Calculated properties

[GGA-PBEsol] U3O8 (uranium oxide) (space group #65), +1.5% biaxial strain in the (010) plane: a-axis length = 7.038 Å, cell parameter along the b axis = 11.39 Å, unit-cell edge length c = 4.187 Å, density ρ = 8.334 g/cm^3, mean nearest-neighbour (NN) spacing = 2.100 Å, smallest first-neighbour distance of uranium = 2.085 Å; vs experiment: unstrained U3O8 (α, Amm2): density = 8.3 g/cm³ (theoretical density)
[r²SCAN] Sc2W2BC2 (space group #1): a-axis length = 5.757 Å, cell parameter along the b axis = 6.380 Å, unit-cell edge length c = 6.391 Å, density ρ = 8.741 g/cm^3, mean nearest-neighbour (NN) spacing = 2.147 Å, smallest first-neighbour distance of carbon = 2.032 Å
[r²SCAN] B7N4P3 (space group #119): a-axis length = 2.851 Å, unit-cell edge length c = 28.06 Å, density ρ = 3.270 g/cm^3, mean nearest-neighbour (NN) spacing = 1.730 Å
[r²SCAN] stannite Cu2ZnGeSe4 (space group I-42m): a-axis length = 5.583 Å, unit-cell edge length c = 11.201 Å; vs experiment: a = 5.62, c = 11.06 Å (stannite)
[r²SCAN] C15 NbCr2 (space group Fd-3m): a-axis length = 6.897 Å, density ρ = 7.972 g/cm^3, mean nearest-neighbour (NN) spacing = 2.579 Å, smallest first-neighbour distance of niobium = 2.859 Å, maximum distance from Nb to its first-shell neighbors = 2.987 Å; vs experiment: a = 6.95 Å (MgCu2 type), density = 7.76 g/cm³
[r²SCAN] Ti3Nb4N7 (titanium niobium nitride) (space group #166), at 1.5 GPa: a-axis length = 3.042 Å, unit-cell edge length c = 53.33 Å, density ρ = 7.149 g/cm^3, mean nearest-neighbour (NN) spacing = 2.158 Å, smallest first-neighbour distance of titanium = 2.116 Å, maximum distance from Ti to its first-shell neighbors = 2.135 Å
[optB86b-vdW] rock salt KH: a-axis length = 5.617 Å; vs experiment: a = 5.7 Å (B1)
[r²SCAN] SrTaNO2 (space group Ima2): a-axis length = 5.714 Å, cell parameter along the b axis = 5.743 Å, unit-cell edge length c = 7.978 Å, density ρ = 7.981 g/cm^3, mean nearest-neighbour (NN) spacing = 2.122 Å
[r²SCAN] Tl2Ga2S3Se (space group #6): a-axis length = 4.813 Å, cell parameter along the b axis = 3.871 Å, unit-cell edge length c = 10.30 Å, density ρ = 6.261 g/cm^3, mean nearest-neighbour (NN) spacing = 2.471 Å, average distance between Se and its 6 nearest neighbours = 3.073 Å
[r²SCAN] Hf3NbAl2C2 (hafnium niobium aluminum carbide) (space group #156), Ge_Al (next to 6 Al, 3 Hf and 3 Nb), 1 in 8: a-axis length = 3.216 Å, unit-cell edge length c = 14.19 Å, mean dopant-site bond length (CN = 12) = 3.057 Å, relative variation of the volume per atom = -0.541 %
[r²SCAN] Cu6InSn intermetallic (space group #187): a-axis length = 5.497 Å, unit-cell edge length c = 4.278 Å, density ρ = 9.119 g/cm^3, mean nearest-neighbour (NN) spacing = 2.605 Å, smallest first-neighbour distance of copper = 2.564 Å, maximum distance from Cu to its first-shell neighbors = 2.933 Å
[r²SCAN] Al4P3As (space group #115), Sn_Al (next to 4 P), 1 in 16: a-axis length = 3.938 Å, unit-cell edge length c = 11.05 Å, mean dopant-site bond length (CN = 4) = 2.561 Å, relative variation of the volume per atom = 1.403 %
[HSE] HgZn2SeTe2 (space group Pm), Cd substituting for Zn (site 4 of 4), 12.5% Cd: a-axis length = 7.579 Å, cell parameter along the b axis = 4.371 Å, unit-cell edge length c = 10.68 Å, mean dopant-site bond length (CN = 4) = 2.781 Å, relative variation of the volume per atom = 1.657 %
[r²SCAN] Ti2PdNi3Al2 intermetallic (space group #156), -2% uniaxial strain along [1-100]: a-axis length = 3.986 Å, unit-cell edge length c = 7.840 Å, density ρ = 6.570 g/cm^3, mean nearest-neighbour (NN) spacing = 2.420 Å, smallest first-neighbour distance of palladium = 2.466 Å, maximum distance from Pd to its first-shell neighbors = 2.758 Å
[GGA-PBEsol] SrCaMgS3 (space group C2/c): a-axis length = 6.921 Å, cell parameter along the b axis = 11.87 Å, unit-cell edge length c = 6.911 Å, density ρ = 3.096 g/cm^3, mean nearest-neighbour (NN) spacing = 2.710 Å, ∠(a, c) of the conventional cell = 110.4 degrees
[r²SCAN] HfTaVSi6 (hafnium tantalum vanadium silicide) (space group #3): a-axis length = 4.729 Å, cell parameter along the b axis = 6.556 Å, unit-cell edge length c = 4.774 Å, density ρ = 7.458 g/cm^3, mean nearest-neighbour (NN) spacing = 2.536 Å, ∠(a, c) of the conventional cell = 119.4 degrees